First-principles data

[r2SCAN+rVV10 shifted to the HSE06 gap] monoclinic F8 Ge2 Si1 (space group C2/m): n(589 nm) at 20° from c = 1.54, index of refraction at 13° to the a-axis for a wavelength of 589 nm = 1.58, index of refraction for b-polarized light (589 nm) = 1.59
[r2SCAN+rVV10] tetragonal Hf1 Si1 Te1 (space group P4/nmm): strain ε of the layer when freed from the bulk = -0.3 %, interlayer spacing in the crystal = 10.00 Å, closest interlayer contact distance = 4.01 Å
[r²SCAN] α-Ga2O3 (space group R-3c): vibrational free energy at 50 K = 72 meV per atom, vibrational free energy at 100 K = 71 meV per atom, vibrational free energy at 200 K = 65 meV per atom, vibrational free energy at 298 K = 51 meV per atom, vibrational free energy at 600 K = -25 meV per atom, vibrational free energy at 1000 K = -181 meV per atom
[r²SCAN] LaAuCdGe2 (space group I-4m2): ρλ figure of merit for c-axis transport = 9.203 10⁻¹⁶ Ω m²
[r2SCAN+U] Cu3GeF8 (space group C222): plasma energy ħω_p = 0.68 eV, RMS Fermi velocity = 0.73 ×10⁵ m/s, interconnect figure of merit ρλ = 96.4 ×10⁻¹⁶ Ω m², minimum plasma frequency = 0.19 eV, maximum Drude plasma frequency = 0.95 eV, ρ_0λ along the best axis = 52.2 ×10⁻¹⁶ Ω m²
[r²SCAN] tetragonal MoMnIr6 intermetallic (space group P4/mmm): C11 = 630 GPa, C12 = 112 GPa, C13 = 222 GPa, C33 = 541 GPa, C44 = 259 GPa, C66 = 143 GPa
[MACE-MPA-0+D3(BJ) (machine-learned potential)] Al4SeS3 (space group Cm): wavenumber of the lowest-lying optical phonon at the Brillouin zone centre (negative if imaginary) = 71.91 cm-1
[r²SCAN] NbWMoCr (space group F-43m): volume-normalised absorption cross-section of a small spherical particle in water over 400–700 nm = 9.1 μm²/μm³, volume-normalised absorption cross-section of a small spherical particle in water over 700–1350 nm = 4.1 μm²/μm³
[r2SCAN+U] cubic europium palladium sulfide (EuPd3S4) (space group Pm-3n): mean Eu spin magnetic moment including the spin polarization it induces = 6.82 μ_B
[HSE06] tetragonal hafnium vanadium oxide (Hf3VO8) (space group P-4m2): maximum site-projected spin moment = 1.037 μ_B
[r²SCAN] orthorhombic barium ruthenium oxide (BaRu2O4) (space group Pmmn), (010) surface plane: surface formation energy = 0.77 J m⁻²
[HSE06] tetragonal Ti2TaSn intermetallic (space group P42/mmc), neutral Ti on the Ta site, periodic cell with 32 atoms: DOS within ~0.4 eV of E_F = 1.111 states/eV per atom